Computed values

Hf2NbVN4 (Cm) was studied in PBEsol, where its unit cell volume (16 atoms) equals 170.2 Å³.
CsKSn2O3 (C2) was studied in PBEsol+D3, where its unit cell volume (28 atoms) equals 631.3 Å³ and its volume per atom equals 22.55 Å³.